compound	symmetry	system	functional	remark	result
VNi5	C2/m	on the lattice of TiNi5	DFT-r2SCAN	-	density of electronic states g(E) within roughly 0.2 eV on either side of the Fermi level 1.049 states/eV per atom
PdNb	P4/nmm	-	MS-PBEl	-	density of electronic states g(E) within roughly 0.2 eV on either side of the Fermi level 0.722 states/eV per atom; average Fermi velocity 3.908 10⁵ m/s
Au<sub>4</sub>BaAs<sub>2</sub>	-	(100)-oriented film, about 12 Å thick (on the ordered crystal's own axes), with Ag for the outermost Au	DFT-r2SCAN	-	density of electronic states g(E) within roughly 0.2 eV on either side of the Fermi level 0.227 states/eV per atom
BiSnGa	I4mm	-1% biaxial strain in the (100) plane	optB88-vdW	-	density of electronic states g(E) within roughly 0.2 eV on either side of the Fermi level 0.522 states/eV per atom; average Fermi velocity 10.63 10⁵ m/s
ZnLuMg	P-62m	-	DFT-HSE06	-	density of electronic states g(E) within roughly 0.2 eV on either side of the Fermi level 0.508 states/eV per atom
L12 PtNi3	Pm-3m	+1% biaxial strain in the (111) plane	PBEsol+SOC	-	density of electronic states g(E) within roughly 0.2 eV on either side of the Fermi level 1.682 states/eV per atom; largest local spin magnetic moment μ<sub>spin</sub> 0.647 μ_B; largest absolute orbital contribution to an atom's magnetic moment 0.102 μ_B
TaZrSiGe	Pmmm	-	DFT-r2SCAN	-	density of electronic states g(E) within roughly 0.2 eV on either side of the Fermi level 0.468 states/eV per atom; average Fermi velocity 6.253 10⁵ m/s
In<sub>2</sub>Pd<sub>4</sub>Zr<sub>3</sub>	P-3m1	-	HISS	-	density of electronic states g(E) within roughly 0.2 eV on either side of the Fermi level 0.346 states/eV per atom
niobium disulphide	R-3m	-1.5% biaxial strain in the (0001) plane, other dimensions held	DFT (LDA)	-	density of electronic states g(E) within roughly 0.2 eV on either side of the Fermi level 0.573 states/eV per atom; average Fermi velocity 4.520 10⁵ m/s
(11-20)-oriented AgBa<sub>2</sub>Si surface	R3m	9.1 Å film	DFT (LDA)	-	density of electronic states g(E) within roughly 0.2 eV on either side of the Fermi level 0.748 states/eV per atom
AsTe<sub>2</sub>	P-3m1	-	DFT-PBEsol	-	density of electronic states g(E) within roughly 0.2 eV on either side of the Fermi level 0.623 states/eV per atom; average Fermi velocity 9.921 10⁵ m/s; direction-averaged Drude plasma frequency 9.471 eV; bare in-plane plasma frequency ω<sub>p</sub>,ab 9.017 eV; c-axis unscreened plasma energy 10.32 eV; ρ × λ (directional average) 7.168 10⁻¹⁶ Ω m²
(110)-oriented Ni<sub>5</sub>Co surface	P4/mmm	6.9 Å film	HSE12	doubtful: the run may have ended in a false, metastable or unconverged electronic or spin state	density of electronic states g(E) within roughly 0.2 eV on either side of the Fermi level 0.160 states/eV per atom; degree of spin polarisation around E<sub>F</sub> 13.16 %; largest local spin magnetic moment μ<sub>spin</sub> 2.262 μ_B
SnSc<sub>2</sub>Te<sub>4</sub>	Cmmm	-	HSE12	-	density of electronic states g(E) within roughly 0.2 eV on either side of the Fermi level 0.209 states/eV per atom
Pt<sub>6</sub>TiY	P4/mmm	+3.38% shear strain between [110] and [001]	DFT-PBEsol	-	density of electronic states g(E) within roughly 0.2 eV on either side of the Fermi level 0.476 states/eV per atom; E<sub>strained</sub> − E<sub>unstrained</sub> 6.693 meV per atom; shear stress σ<sub>s</sub> 4.037 GPa
Sc<sub>2</sub>B	R-3m	on the lattice of Y2B	DFT-r2SCAN	-	density of electronic states g(E) within roughly 0.2 eV on either side of the Fermi level 0.974 states/eV per atom; average Fermi velocity 2.158 10⁵ m/s
Ni<sub>2</sub>AuCuCo	P4mm	+0.8% biaxial strain in the (001) plane	DFT-r2SCAN	-	density of electronic states g(E) within roughly 0.2 eV on either side of the Fermi level 0.851 states/eV per atom; degree of spin polarisation around E<sub>F</sub> -63.33 %; largest local spin magnetic moment μ<sub>spin</sub> 2.072 μ_B; E<sub>strained</sub> − E<sub>unstrained</sub> 0.293 meV per atom; half-trace of the in-plane stress tensor (compression negative) 0.582 GPa
ZnBiP	I212121	-	DFT (LDA)	-	density of electronic states g(E) within roughly 0.2 eV on either side of the Fermi level 0.030 states/eV per atom
InZnPtBa	R3m	+1.5% uniaxial strain along [0001], other dimensions held	DFT-PBEsol	-	density of electronic states g(E) within roughly 0.2 eV on either side of the Fermi level 0.494 states/eV per atom; average Fermi velocity 4.797 10⁵ m/s; E<sub>strained</sub> − E<sub>unstrained</sub> 1.062 meV per atom; axial stress under uniaxial loading (tensile positive) 0.968 GPa
Zn<sub>3</sub>Sc	Pm-3m	-	DFT-PBEsol	-	density of electronic states g(E) within roughly 0.2 eV on either side of the Fermi level 0.802 states/eV per atom; average Fermi velocity 4.920 10⁵ m/s; direction-averaged Drude plasma frequency 6.601 eV; ρ × λ (directional average) 6.999 10⁻¹⁶ Ω m²
GaAg<sub>2</sub>ZnLa<sub>4</sub>	R-3m	-	WC	-	density of electronic states g(E) within roughly 0.2 eV on either side of the Fermi level 1.148 states/eV per atom
Ag<sub>3</sub>Nb	P4/nmm	-0.5% uniaxial strain along [001]	DFT-r2SCAN	-	density of electronic states g(E) within roughly 0.2 eV on either side of the Fermi level 0.426 states/eV per atom; E<sub>strained</sub> − E<sub>unstrained</sub> 0.168 meV per atom; axial stress under uniaxial loading (tensile positive) -0.524 GPa
NbCoPtAl	F-43m	-	BLYP	-	density of electronic states g(E) within roughly 0.2 eV on either side of the Fermi level 0.905 states/eV per atom; average Fermi velocity 2.358 10⁵ m/s; degree of spin polarisation around E<sub>F</sub> -56.75 %; largest local spin magnetic moment μ<sub>spin</sub> 1.278 μ_B
NiCeAs	P6<sub>3</sub>/mmc	-	PBEsol+U	-	density of electronic states g(E) within roughly 0.2 eV on either side of the Fermi level 2.193 states/eV per atom; degree of spin polarisation around E<sub>F</sub> 56.90 %; largest local spin magnetic moment μ<sub>spin</sub> 0.599 μ_B
GaInNAs	Pmn21	-1% biaxial strain in the (001) plane	optB88-vdW	-	density of electronic states g(E) within roughly 0.2 eV on either side of the Fermi level 0.032 states/eV per atom; E<sub>strained</sub> − E<sub>unstrained</sub> 1.467 meV per atom; half-trace of the in-plane stress tensor (compression negative) -1.155 GPa
In<sub>2</sub>ZnBa<sub>5</sub>	-	(010)-oriented film, about 7 Å thick (on the ordered crystal's own axes), with Sr for the outermost Ba	optB88-vdW	-	density of electronic states g(E) within roughly 0.2 eV on either side of the Fermi level 0.775 states/eV per atom
V3Ru4Zn	R-3m	(11-20) surface, 10.5 Å film	HISS	-	density of electronic states g(E) within roughly 0.2 eV on either side of the Fermi level 0.323 states/eV per atom
Al<sub>3</sub>ZnTi<sub>2</sub>	R-3m	-	HISS	doubtful: a missing or small moment may come from starting with too little spin, or none	density of electronic states g(E) within roughly 0.2 eV on either side of the Fermi level 0.393 states/eV per atom
SnAg<sub>2</sub>Ca<sub>3</sub>	P4/mmm	-	rMS-RPBEl	-	density of electronic states g(E) within roughly 0.2 eV on either side of the Fermi level 0.520 states/eV per atom
Ti3Cu2	I4/mmm	at 4 GPa	SOGGA11	-	density of electronic states g(E) within roughly 0.2 eV on either side of the Fermi level 1.187 states/eV per atom
(110)-oriented Cu<sub>2</sub>Au<sub>4</sub>Sr<sub>3</sub> surface	C2/m	8.3 Å film	HSE12s	-	density of electronic states g(E) within roughly 0.2 eV on either side of the Fermi level 0.360 states/eV per atom
(110)-oriented Zn<sub>4</sub>Cu<sub>5</sub>Ag surface	P4/mmm	6.2 Å film	GAM	doubtful: the cells may differ in a second way, such as a distortion that only some of them made, so their differences needn't come from the stated change	density of electronic states g(E) within roughly 0.2 eV on either side of the Fermi level 0.326 states/eV per atom
ZnNiCa	Imma	-	MS-PBEl	-	density of electronic states g(E) within roughly 0.2 eV on either side of the Fermi level 0.601 states/eV per atom